{"formula": "V2TaSb", "sg": "P42/mmc", "xc": "DFT (r2SCAN)", "sizes of spin moments (with spin-orbit coupling, V) [μB]": 0.47}
{"formula": "GdPb2SbO6", "sg": "C2/m", "xc": "DFT (r2SCAN)", "sizes of spin moments (with spin-orbit coupling, Gd) [μB]": 6.81, "net spin moment (with spin-orbit coupling) [μB per formula unit]": 6.97}
{"formula": "Hf2MnNa2Te6", "sg": "C2/m", "xc": "r²SCAN+rVV10", "sizes of spin moments (with spin-orbit coupling, Mn) [μB]": 4.45}
{"formula": "MnPd9Pt2", "sg": "P4/mmm", "xc": "DFT (r2SCAN)", "sizes of spin moments (with spin-orbit coupling, Mn) [μB]": 4.18, "sizes of spin moments (with spin-orbit coupling, Pt) [μB]": 0.22, "net spin moment (with spin-orbit coupling) [μB per formula unit]": 6.92}
{"formula": "Gd2CaPo4", "sg": "P2/m", "xc": "r²SCAN+rVV10", "sizes of spin moments (with spin-orbit coupling, Gd) [μB]": 7.02}
{"formula": "SnCo3La2", "sg": "R-3m", "xc": "DFT (r2SCAN)", "sizes of spin moments (with spin-orbit coupling, La) [μB]": 0.25, "sizes of spin moments (with spin-orbit coupling, Co) [μB]": 1.76, "net spin moment (with spin-orbit coupling) [μB per formula unit]": 3.74}
{"formula": "SnTi2ScC", "sg": "P4/mmm", "xc": "DFT (r2SCAN)", "sizes of spin moments (with spin-orbit coupling, Ti) [μB]": 0.41, "net spin moment (with spin-orbit coupling) [μB per formula unit]": 0.77}
{"formula": "LiPuH2F6", "sg": "P21/c", "xc": "DFT (r2SCAN)", "sizes of spin moments (with spin-orbit coupling, Pu) [μB]": 4.26, "net spin moment (with spin-orbit coupling) [μB per formula unit]": 4.86}
{"formula": "GaVTa", "sg": "Imma", "xc": "DFT (r2SCAN)", "sizes of spin moments (with spin-orbit coupling, V) [μB]": 0.66}
{"formula": "RbNp2Cl8", "sg": "P-1", "xc": "r²SCAN+U", "sizes of spin moments (with spin-orbit coupling, Np) [μB]": 3.19, "net spin moment (with spin-orbit coupling) [μB per formula unit]": 6.74}
{"formula": "InRhRuTa", "sg": "F-43m", "xc": "DFT (r2SCAN)", "sizes of spin moments (with spin-orbit coupling, Ru) [μB]": 0.41, "sizes of spin moments (with spin-orbit coupling, Rh) [μB]": 0.40, "net spin moment (with spin-orbit coupling) [μB per formula unit]": 0.88}
{"formula": "YV2Ir2", "sg": "I4/mmm", "xc": "DFT (r2SCAN)", "sizes of spin moments (with spin-orbit coupling, V) [μB]": 0.57}
{"formula": "Mn2RhPt9", "sg": "P4/mmm", "xc": "DFT (r2SCAN)", "sizes of spin moments (with spin-orbit coupling, Mn) [μB]": 4.09, "sizes of spin moments (with spin-orbit coupling, Rh) [μB]": 0.99}
{"formula": "HfCrAgS4", "sg": "P2/m", "xc": "DFT (r2SCAN)", "sizes of spin moments (with spin-orbit coupling, Cr) [μB]": 2.78}
{"formula": "CuBiRbBr6", "sg": "P1", "xc": "r²SCAN+rVV10", "sizes of spin moments (with spin-orbit coupling, Cu) [μB]": 0.51}
{"formula": "Ca2CmNbO6", "sg": "Pc", "xc": "DFT (r2SCAN)", "sizes of spin moments (with spin-orbit coupling, Cm) [μB]": 6.16}